Simulation summary

* Ho1 P1 S1 in Pnma, orthorhombic, T = 300 K: r2SCAN phonon frequency below which 50% of the heat is carried for a grain size of 100 nm 80 cm-1, phonon frequency below which 90% of the heat is carried for a grain size of 100 nm 193 cm-1
* Fe3 O10 P2 in P21/c, monoclinic, T = 600 K: r²SCAN+U phonon frequency below which 50% of the heat is carried for a grain size of 100 nm 69 cm-1, phonon frequency below which 90% of the heat is carried for a grain size of 100 nm 339 cm-1
* Ni3 S8 Ta2 in Pbam, orthorhombic, T = 300 K: r2SCAN phonon frequency below which 50% of the heat is carried for a grain size of 100 nm 84 cm-1, phonon frequency below which 90% of the heat is carried for a grain size of 100 nm 166 cm-1
* I1 Mo1 S1 in F-43m, cubic, T = 300 K: r2SCAN phonon frequency below which 50% of the heat is carried for a grain size of 100 nm 54 cm-1, phonon frequency below which 90% of the heat is carried for a grain size of 100 nm 92 cm-1
* Mg1 O8 P2 Sr1 V1 in P-1, triclinic, T = 600 K: r²SCAN+U phonon frequency below which 50% of the heat is carried for a grain size of 100 nm 65 cm-1, phonon frequency below which 90% of the heat is carried for a grain size of 100 nm 324 cm-1
* Cd1 O1 in I4/mcm, tetragonal, T = 300 K: r2SCAN phonon frequency below which 50% of the heat is carried for a grain size of 100 nm 57 cm-1, phonon frequency below which 90% of the heat is carried for a grain size of 100 nm 163 cm-1
* Ag1 P1 S4 Zn1 in I-4, tetragonal, T = 600 K: r2SCAN phonon frequency below which 50% of the heat is carried for a grain size of 100 nm 32 cm-1, phonon frequency below which 90% of the heat is carried for a grain size of 100 nm 96 cm-1
* Cu1 F6 Ir1 in P-1, triclinic, T = 600 K: r2SCAN phonon frequency below which 50% of the heat is carried for a grain size of 100 nm 63 cm-1, phonon frequency below which 90% of the heat is carried for a grain size of 100 nm 202 cm-1
* Pt1 S4 Sn1 in C2/m, monoclinic, T = 300 K: r²SCAN+rVV10 phonon frequency below which 50% of the heat is carried for a grain size of 100 nm 86 cm-1, phonon frequency below which 90% of the heat is carried for a grain size of 100 nm 141 cm-1
* Al1 Dy3 Ni1 S7 in P63, hexagonal, T = 300 K: r2SCAN phonon frequency below which 50% of the heat is carried for a grain size of 100 nm 44 cm-1, phonon frequency below which 90% of the heat is carried for a grain size of 100 nm 110 cm-1
* InB5O8(OH)2 in C2, at 600 K: r2SCAN phonon frequency below which 50% of the heat is carried for a grain size of 100 nm 118 cm-1, phonon frequency below which 90% of the heat is carried for a grain size of 100 nm 457 cm-1
* Al2 Cu2 S3 Se1 in C2, monoclinic, T = 300 K: r2SCAN phonon frequency below which 50% of the heat is carried for a grain size of 100 nm 50 cm-1, phonon frequency below which 90% of the heat is carried for a grain size of 100 nm 138 cm-1
* As2 Pt1 Si3 in P1, triclinic, T = 300 K: r2SCAN phonon frequency below which 50% of the heat is carried for a grain size of 100 nm 79 cm-1, phonon frequency below which 90% of the heat is carried for a grain size of 100 nm 128 cm-1
* As1 Rh1 Ti1 in F-43m, cubic, T = 300 K: r2SCAN phonon frequency below which 50% of the heat is carried for a grain size of 100 nm 109 cm-1, phonon frequency below which 90% of the heat is carried for a grain size of 100 nm 190 cm-1
* F6 Li1 Na1 Si1 in P312, trigonal, T = 300 K: r2SCAN phonon frequency below which 50% of the heat is carried for a grain size of 100 nm 75 cm-1, phonon frequency below which 90% of the heat is carried for a grain size of 100 nm 184 cm-1
* Ca2 O7 Sb2 in Fd-3m, cubic, T = 300 K: r2SCAN phonon frequency below which 50% of the heat is carried for a grain size of 100 nm 109 cm-1, phonon frequency below which 90% of the heat is carried for a grain size of 100 nm 292 cm-1
* O4 Sb2 Sr1 in C2/m, monoclinic, T = 300 K: r²SCAN+rVV10 phonon frequency below which 50% of the heat is carried for a grain size of 100 nm 59 cm-1, phonon frequency below which 90% of the heat is carried for a grain size of 100 nm 383 cm-1
* Ca6 O8 Sn1 in Fm-3m, cubic, T = 300 K: r2SCAN phonon frequency below which 50% of the heat is carried for a grain size of 100 nm 103 cm-1, phonon frequency below which 90% of the heat is carried for a grain size of 100 nm 269 cm-1
* Ca3 Sb4 Sr2 in P21/c, monoclinic, T = 600 K: r²SCAN+rVV10 phonon frequency below which 50% of the heat is carried for a grain size of 100 nm 34 cm-1, phonon frequency below which 90% of the heat is carried for a grain size of 100 nm 99 cm-1